Computed values

r²SCAN gives AgMg2WO6 (P21/c) a volume of the conventional unit cell of 226.2 Å³ and a number of atoms in the cell of 20.

r²SCAN gives sodium cuprate(III) (NaCuO₂) (C2/m, #12) a cell volume (Z = 2) of 91.04 Å³.

r2SCAN+D3(BJ) gives ordered TiS₀.₅Se₁.₅ (P-1, #2) a conventional cell volume (12 atoms) of 262.1 Å³.

HSEsol gives ordered HgSe₀.₅S₀.₅ (P-4m2, #115) a volume of the conventional unit cell of 107.2 Å³ and a number of atoms in the cell of 4.

r2SCAN+rVV10 gives InSbSn₃ (Imm2, #44) a volume of the unit cell of 699.8 Å³ and a number of atoms in the cell of 20.

r²SCAN predicts that Ge₂NbTi₃ (P-62m, #189) has a unit-cell volume of 299.2 Å³, a number of formula units Z of 3 and a volume per atom of 16.62 Å³.

GGA-PBEsol gives Mn3InC (Pm-3m) a unit-cell volume (5 atoms) of 57.41 Å³.

r2SCAN+U gives FeLiO₄Pt (Imma, #74) a cell volume V (Z = 4) of 308.8 Å³.

GGA-PBEsol gives Co₂CuNb₃ (P-3m1, #164) a unit cell volume (Z = 1) of 83.76 Å³.

PET-MAD-S 1.6 (machine-learned potential) predicts that GeN₄SiSn (P2₁/m, #11) has a cell volume V of 182.0 Å³ and a number of formula units Z of 2.

r²SCAN gives PdSi₂Ti₂ (C2/m, #12) a volume of the unit cell of 300.4 Å³, a number of formula units Z of 4 and a volume per atom of 15.02 Å³.

HSEsol gives Ag15Cd8ZnGe7BSe32 (P1) a unit-cell volume (64 atoms) of 1617 Å³.